{"compound": "RbSrBr3", "space_group": "Cmcm, No. 63", "method": "r²SCAN", "density [g/cm³]": 3.68, "energy above competing phases [meV/atom]": 6, "cohesive energy [eV/atom]": 3.57}
{"compound": "amorphous Si90Li10 oxide", "method": "r2SCAN+rVV10", "remark": "a learned potential made the glass", "density [g/cm³]": 2.285, "Young's modulus [GPa]": 66.378, "mean coordination of the cations": 3.962, "mean bond length [Å]": 1.652, "formation energy [eV/atom]": -2.949}
{"compound": "Mo3Mn6InSi2", "space_group": "Immm, No. 71", "method": "r²SCAN", "density [g/cm³]": 7.60, "cohesive energy [eV/atom]": 4.02, "states at Fermi level [per eV per atom]": 0.714}
{"compound": "SrCu2O2", "space_group": "I41/amd, No. 141", "method": "r2SCAN+rVV10", "density [g/cm³]": 5.71, "energy above competing phases [meV/atom]": 41, "cohesive energy [eV/atom]": 4.73, "observed": "density = 5.51 g/cm³ (single crystal, direct density measurement)"}
{"compound": "As2Te3", "space_group": "R3c, No. 161", "method": "r2SCAN+rVV10", "density [g/cm³]": 5.23, "energy above competing phases [meV/atom]": 69, "cohesive energy [eV/atom]": 2.67, "observed": "As2Te3 (C2/m): cohesive energy = 2.64 eV per atom (heats of formation); As2Te3 (monoclinic, C2/m): density = 6.25 g/cm³"}
{"compound": "Sc3AlTe6", "space_group": "R-3", "method": "r²SCAN", "density [g/cm³]": 5.271, "mean distance to the nearest neighbour [Å]": 2.847, "lattice constant a [Å]": 7.145, "lattice constant c [Å]": 19.82, "mean distance from Sc to its 6 nearest neighbours [Å]": 2.931, "mean distance from Al to its 6 nearest neighbours [Å]": 2.815}
{"compound": "baddeleyite-type NbON", "method": "r²SCAN", "density [g/cm³]": 6.35, "energy above competing phases [meV/atom]": -68, "cohesive energy [eV/atom]": 6.68}
{"compound": "Zn2As3Br", "space_group": "C2/c", "method": "r²SCAN", "density [g/cm³]": 5.319, "mean distance to the nearest neighbour [Å]": 2.459, "lattice constant a [Å]": 7.821, "lattice constant b [Å]": 9.150, "lattice constant c [Å]": 7.717, "β of the conventional cell [°]": 100.1}
{"compound": "CrIrAu", "space_group": "P4/nmm, No. 129", "method": "r²SCAN", "density [g/cm³]": 16.18, "energy above competing phases [meV/atom]": 97, "cohesive energy [eV/atom]": 4.76, "states at Fermi level [per eV per atom]": 0.78}
{"compound": "Ni2GaAlS5", "space_group": "R3m", "method": "r2SCAN+rVV10", "density [g/cm³]": 3.94, "energy above competing phases [meV/atom]": 59, "cohesive energy [eV/atom]": 4.30, "states at Fermi level [per eV per atom]": 0.33}
{"compound": "Mn2RhPb", "space_group": "I-4m2", "method": "PBEsol", "density [g/cm³]": 11.32, "energy above competing phases [meV/atom]": 302, "states at Fermi level [per eV per atom]": 0.71}
{"compound": "MnIr2", "space_group": "Cmcm, No. 63", "method": "r²SCAN", "density [g/cm³]": 17.58, "energy above competing phases [meV/atom]": 109, "cohesive energy [eV/atom]": 6.04, "states at Fermi level [per eV per atom]": 0.94}
{"compound": "K2AgAu", "space_group": "Cmcm", "method": "r²SCAN", "density [g/cm³]": 5.28, "energy above competing phases [meV/atom]": 6, "cohesive energy [eV/atom]": 2.17, "states at Fermi level [per eV per atom]": 0.20}
{"compound": "amorphous Al0.35Hf0.33Ti0.32O1.825", "method": "r2SCAN+rVV10", "remark": "a learned potential made the glass", "density [g/cm³]": 5.722, "Young's modulus [GPa]": 146.081, "mean coordination of the cations": 5.549, "mean bond length [Å]": 1.969, "formation energy [eV/atom]": -3.415}
{"compound": "Pt4Cu7", "space_group": "P-1, No. 2", "method": "r²SCAN", "density [g/cm³]": 14.17, "energy above competing phases [meV/atom]": 39, "cohesive energy [eV/atom]": 4.67, "states at Fermi level [per eV per atom]": 0.46}
{"compound": "Mg3BeGa8Te16", "space_group": "P-4", "method": "r²SCAN", "density [g/cm³]": 5.02, "energy above competing phases [meV/atom]": 10, "cohesive energy [eV/atom]": 2.97}
{"compound": "BaSc2As2", "space_group": "I4/mmm, No. 139", "method": "r2SCAN+rVV10", "density [g/cm³]": 4.69}
{"compound": "K5Sn2", "space_group": "R-3m", "method": "r2SCAN+rVV10", "density [g/cm³]": 2.72, "energy above competing phases [meV/atom]": 29, "cohesive energy [eV/atom]": 1.84, "states at Fermi level [per eV per atom]": 0.57}
{"compound": "Ba3Zn2O5", "space_group": "P21/m, No. 11", "method": "r2SCAN+rVV10", "density [g/cm³]": 6.36, "energy above competing phases [meV/atom]": 19, "cohesive energy [eV/atom]": 4.85}
{"compound": "LaW2N3", "space_group": "I4/mmm, No. 139", "method": "r²SCAN", "density [g/cm³]": 10.88, "energy above competing phases [meV/atom]": 209, "cohesive energy [eV/atom]": 6.51, "states at Fermi level [per eV per atom]": 0.35}
{"compound": "Zr3Ni3Sb4", "space_group": "I-43d, No. 220", "method": "r²SCAN", "density [g/cm³]": 8.28, "energy above competing phases [meV/atom]": 16, "cohesive energy [eV/atom]": 4.84}
{"compound": "Sc16InGe15O56", "space_group": "R-3m, No. 166", "method": "r²SCAN", "density [g/cm³]": 5.22, "energy above competing phases [meV/atom]": 30, "cohesive energy [eV/atom]": 5.96, "states at Fermi level [per eV per atom]": 0.07}
{"compound": "amorphous Al60La24Ca16 oxide", "method": "r2SCAN+rVV10", "remark": "a learned potential made the glass", "density [g/cm³]": 3.96}
{"compound": "Sr2Pt3AuGe4", "space_group": "P-4m2", "method": "r²SCAN", "density [g/cm³]": 10.3}
{"compound": "NiWF6", "space_group": "R-3", "method": "PBEsol", "remark": "doubtful", "density [g/cm³]": 5.716, "lattice constant a [Å]": 5.072, "lattice constant c [Å]": 13.95, "mean distance from the Ni site to its 6 nearest neighbours [Å]": 2.036}
{"compound": "Mn4NiSi5", "space_group": "P212121", "method": "r²SCAN", "density [g/cm³]": 5.99, "energy above competing phases [meV/atom]": 20, "cohesive energy [eV/atom]": 4.44, "states at Fermi level [per eV per atom]": 0.33}
{"compound": "MoSnS2Se2", "space_group": "C2/m, No. 12", "method": "r2SCAN+rVV10", "density [g/cm³]": 5.411, "mean distance to the nearest neighbour [Å]": 2.481, "lattice constant a [Å]": 13.13, "lattice constant b [Å]": 3.534, "lattice constant c [Å]": 6.583, "β of the conventional cell [°]": 118.7}
{"compound": "amorphous Al0.93Ta0.07O1.57", "method": "r2SCAN+rVV10", "remark": "a learned potential made the glass", "density [g/cm³]": 3.702, "Young's modulus [GPa]": 148.958, "mean coordination of the cations": 4.648, "mean bond length [Å]": 1.826, "formation energy [eV/atom]": -3.203}
{"compound": "Y2ZrGeSe6", "space_group": "Cm", "method": "r2SCAN+rVV10", "density [g/cm³]": 5.09, "energy above competing phases [meV/atom]": 61, "cohesive energy [eV/atom]": 5.05, "states at Fermi level [per eV per atom]": 0.07}
{"compound": "Ta2CoSi2", "space_group": "C2/m, No. 12", "method": "r2SCAN+rVV10", "density [g/cm³]": 11.44, "energy above competing phases [meV/atom]": 39, "cohesive energy [eV/atom]": 6.88, "states at Fermi level [per eV per atom]": 0.28}
{"compound": "Dy2RuGe2", "space_group": "C2/m, No. 12", "method": "r²SCAN", "density [g/cm³]": 9.28, "energy above competing phases [meV/atom]": 8, "states at Fermi level [per eV per atom]": 0.54}
{"compound": "LaCuNb2O7", "space_group": "P4/mmm, No. 123", "method": "r²SCAN", "density [g/cm³]": 4.72, "energy above competing phases [meV/atom]": 59, "cohesive energy [eV/atom]": 6.49}